DFT results

[optB88-vdW] cubic Ba₂SrSO₆ (#225): lowest optical phonon at the zone centre (negative if imaginary) = 118.6 cm⁻¹
[r2SCAN with HSE06 band edges] monoclinic Bi₂O₂(SO₄) (#15), F_O center, site 8f at 0.25 0.47 0.62: transition level above valence band (+1/0) = 3.33 eV, transition level below conduction band (+1/0) = 0.70 eV
[r2SCAN+rVV10] orthorhombic Ba₂MnAs₂ (barium manganese arsenide) (#72): elastic constant (C11) = 68.6 GPa, elastic constant (C12) = 31.4 GPa, elastic constant (C13) = 26.8 GPa, elastic constant (C22) = 80.2 GPa, elastic constant (C23) = 18.0 GPa, elastic constant (C33) = 84.1 GPa
[HSE] cubic CdTe₂ (cadmium telluride) (#205): calculated least direct gap = 1.30 eV
[DD-RSH-CAM with spin-orbit coupling] orthorhombic La₂ZrSe₅ (lanthanum zirconium selenide) (#62): calculated excess of the least direct gap over the band gap by DD-RSH-CAM = 0.00 eV
[TASK] monoclinic SnPO₃F (#14), 2D sheet, 1 layer: surface ionization energy = 7.0 eV
[r²SCAN] tetragonal Ag₄Au₄Sb (silver gold antimonide) (#139): field gradient Vzz (Ag) = 1.61 ×10²¹ V/m², field gradient's asymmetry (Ag) = 0.64, field gradient Vzz (Sb) = -14.3 ×10²¹ V/m², field gradient's asymmetry (Sb) = 0.00, quadrupole coupling size (Sb) = 187 MHz, highest NQR line (Sb) = 56.1 MHz
[r2SCAN+rVV10] orthorhombic CaBi₂Nb₂O₉ (calcium bismuth niobium oxide) (#36): bulk modulus = 83 GPa